DFT results

Task: estimate the r2SCAN+rVV10 result for Ca1 Cd1 Cs2 P2 (P-4m2).
Answer: energy offset between the first and second valence bands 0.00 eV

Q: What does r2SCAN+rVV10 give for C$_7$H$_7$BrN$_2$O (P2$_1$)?
A: The energy offset between the first and second valence bands is 0.04 eV.

Q: What does r2SCAN+rVV10 give for As1 Bi2 N1 Sr6 (P2$_1$/c)?
A: The energy offset between the first and second valence bands is 0.00 eV.

Task: estimate the r²SCAN result for Ca2 N3 P1 (Cmce).
Answer: energy offset between the first and second valence bands 0.03 eV

Q: What does r²SCAN give for B1 Ba1 Bi1 S4 (P2$_1$/m)?
A: The energy offset between the first and second valence bands is 0.12 eV.

Q: What does r²SCAN give for BYF (BaY$_2$F$_8$) (P4/mmm)?
A: The energy offset between the first and second valence bands is 0.20 eV.

Q: What does r2SCAN+rVV10 give for NaInThBr6 (P-31c)?
A: The energy offset between the first and second valence bands is 0.45 eV.

Q: What does r²SCAN give for As1 O1 Sr1 Zn1 (P-3m1)?
A: The energy offset between the first and second valence bands is 0.00 eV.

Task: estimate the r2SCAN+rVV10 result for CH$_3$Br (Cmc2$_1$).
Answer: energy offset between the first and second valence bands 0.02 eV

Q: What does r2SCAN+rVV10 give for Ag1 Cd1 Cs1 Te2 (I-4m2)?
A: The energy offset between the first and second valence bands is 0.00 eV.

Q: What does r2SCAN+rVV10 give for As1 Ca1 Sb1 Sr1 Zn1 (Cmc2$_1$)?
A: The energy offset between the first and second valence bands is 0.03 eV.

Q: What does r2SCAN+rVV10 give for Ga2Se5 (I4/m)?
A: The energy offset between the first and second valence bands is 0.16 eV.

Q: What does r2SCAN+rVV10 give for C10H17NO3 (P21)?
A: The energy offset between the first and second valence bands is 0.00 eV.

Task: estimate the r²SCAN result for SrMg2V2O8 (I41cd).
Answer: energy offset between the first and second valence bands 0.00 eV

Task: estimate the r2SCAN+rVV10 result for Na3 Nd1 Pr2 Se6 (C2/m).
Answer: energy offset between the first and second valence bands 0.00 eV

Q: What does r²SCAN give for PbSeO4 (P21/c)?
A: The energy offset between the first and second valence bands is 0.01 eV.

Q: What does r²SCAN give for Cu3 Nd3 Sb4 (I-43d)?
A: The energy offset between the first and second valence bands is 0.00 eV.

Q: What does r²SCAN give for CaMg7Si8O24 (P1)?
A: The energy offset between the first and second valence bands is 0.05 eV.

Task: estimate the r2SCAN+rVV10 result for Ag1 As2 Br1 (P3m1).
Answer: energy offset between the first and second valence bands 0.47 eV

Q: What does r²SCAN give for Hf1 O6 Sr1 W1 (P-31c)?
A: The energy offset between the first and second valence bands is 0.00 eV.

Q: What does r2SCAN+rVV10 give for C15H12O4 (P21)?
A: The energy offset between the first and second valence bands is 0.00 eV.

Task: estimate the r2SCAN+rVV10 result for Cl4 F2 Ge1 Rb2 (C2/m).
Answer: energy offset between the first and second valence bands 0.47 eV

Q: What does r²SCAN give for F8 Hg1 Rb3 Tl3 (R-3m)?
A: The energy offset between the first and second valence bands is 0.00 eV.

Task: estimate the r2SCAN+rVV10 result for KGaThBr6 (P-31c).
Answer: energy offset between the first and second valence bands 0.00 eV